Computed values

With r2SCAN, we obtain for cubic Li$_{2}$AuBi (F-43m) a N(E$_{F}$) of 0.099 per eV per atom.
With r2SCAN, we obtain for trigonal SrPt$_{2}$CuSi$_{2}$ (P-3m1) a N(E$_{F}$) of 0.31 per eV per atom.
With r2SCAN, we obtain for orthorhombic Sr$_{2}$PdCuIn$_{4}$ (Amm2) a N(E$_{F}$) of 0.39 per eV per atom.
Calculations on orthorhombic Hf$_{2}$RhPt (Cmcm) with r2SCAN yield a N(E$_{F}$) of 0.43 per eV per atom.
Calculations on cubic MgRhCu$_{4}$ (F-43m) with r2SCAN yield a N(E$_{F}$) of 0.42 per eV per atom.
With r2SCAN, we obtain for monoclinic W$_{2}$Ga$_{3}$Al$_{4}$ (C2/m) a N(E$_{F}$) of 0.25 per eV per atom.
With r2SCAN, we obtain for tetragonal NbAgAu (P4/nmm) a N(E$_{F}$) of 0.36 per eV per atom.
Calculations on monoclinic La$_{8}$NiAg$_{2}$ (C2/m) with r2SCAN yield a N(E$_{F}$) of 0.87 per eV per atom.